Computed values

Mg3Cd2HgSe6 (P3m1) by SCAN → electron effective mass 0.13 m0
LaBi3Se6 (P21/m, monoclinic), La antisite on the Bi site, 2e (0.97, 0.25, 0.69), under optimal growth conditions for forming this defect by r2SCAN+rVV10 with HSE06 band edges → formation energy E_f of the defect with charge +2 for a Fermi level at the top of the valence band 0.25 eV, formation energy E_f of the defect with charge 0 for a Fermi level at the top of the valence band 0.07 eV
(0 0 1) La4V5Si4O22 surface (C2/m, monoclinic), top layer half a plane of O, then 2 O and 2 La by r2SCAN → vacuum work function 5.78 eV
TlCrBr3 (Pm-3m, cubic) by r2SCAN+U+rVV10 → DOS(EF) 0.16 per eV per atom
MgV2O4 (Cm) by r2SCAN+U → band gap pressure coefficient -11.5 meV/GPa, theoretical change in band gap per unit volumetric strain 2.06 eV, theoretical derivative of the smallest direct gap with respect to ln V 1.90 eV, d ln μ/d ln V of the magnetic moment μ 0.24, bulk modulus B 180 GPa
Im-3m W(100) on Ia-3 In2O3(100) by r2SCAN+rVV10 → smallest cross-interface atomic separation 1.93 Å
K3Ce2TiS6 (C2/m, monoclinic) by r2SCAN+rVV10 → mean energy of the filled titanium 3d states measured from the valence band edge -2.69 eV, occupation n_3p per S atom 4.9, mean energy of the filled sulfur 3p states measured from the valence band edge -3.30 eV
GdCd4O(BO3)3 (Cm, monoclinic) by r2SCAN shifted to the HSE06 gap → direct optical absorption onset E_onset at 1 μm⁻¹ 4.74 eV, theoretical absorption onset relative to the band gap 1.03 eV, direct optical absorption onset E_onset at 10 μm⁻¹ 5.70 eV, direct-transition absorption coefficient α(589 nm) 0.00 per μm, ideal solar cell efficiency η (thickness L = 0.5 μm, direct absorption) 0.0 %
Zr2SbP (P63/mmc, hexagonal) by r2SCAN → 1D u_rms(Zr) at 0 K 0.036 Å, 1D u_rms(Sb) at 0 K 0.034 Å, 1D u_rms(P) at 0 K 0.044 Å
Cr3GeN (P-4m2, tetragonal) by r2SCAN → magnitude of the N quadrupole coupling constant 0.250 MHz, highest N NQR frequency 0.188 MHz
Y2MnN3 (Immm, orthorhombic) by r2SCAN → mean local plus induced spin moment per Mn atom 3.63 μ_B
Ni3Pd2Pt (P-1, triclinic) by r2SCAN → ρλ figure of merit along the worst transport axis 12.9 ×10⁻¹⁶ Ω m², spin polarization P of the electric current 50 %
TcNi2B2 (Pmmm, orthorhombic) by r2SCAN → compression modulus 294 GPa
CaAgRhH6 (F-43m, cubic), -0.75% strain applied along the [001] axis by LDA → elastic strain energy 0.128 meV atom⁻¹, σ (uniaxial, tension positive) -0.614 GPa
La3Cu4Ag2 (C2/m, monoclinic) by r2SCAN → volume-normalized absorption cross section of a small nanosphere in water (400–700 nm) 29 μm²/μm³, volume-normalized absorption cross section of a small nanosphere in water (700–1350 nm) 3.2 μm²/μm³
V2Pd2C (R-3m, rhombohedral) by PET-OMat-S (machine-learned potential) → minimum optical phonon frequency ω_min at the Γ point (imaginary modes negative) 69.87 1/cm
Nb2VMo2 (R-3m, rhombohedral) by r2SCAN → R(450 nm) 61 %, R(550 nm) 62 %, R(633 nm) 63 %, R(650 nm) 63 %
Ti2TaSe6 (P-31m, trigonal) by r2SCAN+rVV10 → real dielectric function ε1(633 nm) 0.31, dielectric loss factor ε″ at 633 nm wavelength 8.5
CsSrYBr6 (P-31c, trigonal) by r2SCAN+rVV10 → volume 41.5 A^3/atom
Na3VO3S (R3c) by r2SCAN → theoretical Eg (nonpolar reference) 1.57 eV
Fe2Au5Si (Pbam, orthorhombic) by r2SCAN (remark: not the ground state) → total magnetic moment per atom 0.81 μB per atom
YScMg6 (P4/mmm, tetragonal) by r2SCAN → avg. Bader vol. (Y) 23.8 Å^3, avg. Bader vol. (Sc) 20.1 Å^3, avg. Bader vol. (Mg) 24.0 Å^3
SbF3 (P4/nmm, tetragonal) by r2SCAN+rVV10 (remark: elastically unstable) → density ρ 3.31 g/cm3 [observed: SbF3 (Ama2): density = 4.38 g/cm³]
MnF3 (C2/c, monoclinic) by r2SCAN+U → EFG Vzz (Mn) -4.40 ×10²¹ V/m², EFG asymmetry parameter η at the Mn site 0.83, magnitude of the Mn quadrupole coupling constant 35.1 MHz, highest Mn NQR frequency 9.56 MHz